DFT results

Within HSE06, Na$_3$Np$_3$HfS$_8$ (R$\bar{3}$m) is found to have a calculated VBM–CBM gap of 1.10 eV.
B$_2$S$_2$O$_9$ (C2) was studied in r²SCANh, where its calculated VBM–CBM gap equals 8.98 eV.
Sc$_5$Pt$_4$Li (P4/mmm) (-0.8% biaxial strain in the (001) plane) was studied in vdW-DF2, where its calculated VBM–CBM gap equals 0.00 eV.
Within r2SCAN, CeHf$_7$O$_{16}$ (P1) is found to have a calculated VBM–CBM gap of 2.15 eV.
YMnInSe$_3$ (Cmcm) was studied in HSE06, where its calculated VBM–CBM gap equals 1.99 eV.
Within HSE06, GdCuOSe (P4/nmm) (+2.25% uniaxial strain along [100], other dimensions held) is found to have a calculated VBM–CBM gap of 2.12 eV.
Within HSE06, Sr2La2NiW2O12 (R-3m) is found to have a calculated VBM–CBM gap of 3.95 eV.
CsCd$_4$P$_3$ (P4/mmm) was studied in HSE06, where its calculated VBM–CBM gap equals 1.20 eV.
Within r²SCAN+rVV10, Be3Ge2SiAs6 (I-42d) is found to have a calculated VBM–CBM gap of 0.96 eV.
Cu (-1% uniaxial strain along [110]) was studied in HISS, where its calculated VBM–CBM gap equals 0.00 eV. In experiments on unstrained Cu (Fm-3m), the band gap is 0 eV (a metal, no gap).
Li$_2$Zn$_3$GeP$_4$ (P$\bar{4}$2m) was studied in r²SCANh, where its calculated VBM–CBM gap equals 0.85 eV.
Within HSE06, C$_3$H$_{14}$F$_2$N$_2$O$_{13}$S$_2$U$_2$ (P2$_1$) is found to have a calculated VBM–CBM gap of 4.42 eV.
Within HSE06, Ba$_2$Ag$_5$BiS$_6$ (C2/m) is found to have a calculated VBM–CBM gap of 2.05 eV.
CsMgTiF$_6$ (Imma) was studied in r²SCAN+U, where its calculated VBM–CBM gap equals 1.96 eV.
Within r2SCAN, La$_2$ScAg$_3$ (P4/mmm) is found to have a calculated VBM–CBM gap of 0.00 eV.
cubic K$_2$TeCl$_6$ was studied in HSE06, where its calculated VBM–CBM gap equals 3.11 eV.
Within HSE06, the (100) facet of In$_2$BSb$_3$ (I$\bar{4}$m2) (6.4 Å film) is found to have a calculated VBM–CBM gap of 0.00 eV.
Within r²SCAN+U, NiHfTeO$_6$ (P$\bar{3}$1c) is found to have a calculated VBM–CBM gap of 3.14 eV.
Within PBEsol+D3, In$_2$BiAs (P$\bar{4}$m2) is found to have a calculated VBM–CBM gap of 0.00 eV.
Within HSE12s, Na$_2$AuCoO$_4$ (Cm) (+0.75% biaxial strain in the (100) plane) is found to have a calculated VBM–CBM gap of 4.01 eV.
Within PBEsol, TiPtZn$_2$ (Fm$\bar{3}$m) is found to have a calculated VBM–CBM gap of 0.00 eV.
Within r²SCAN+SOC, TiRu2AgAl2 (Cmmm) (on the lattice of TiRu2RhAl2) is found to have a calculated VBM–CBM gap of 0.00 eV.
Within r2SCAN, YPd$_5$In$_2$ (I4/mmm) is found to have a calculated VBM–CBM gap of 0.00 eV.
Within HSE06, C$_4$H$_6$N$_2$O$_7$SSr (P$\bar{1}$) is found to have a calculated VBM–CBM gap of 4.42 eV.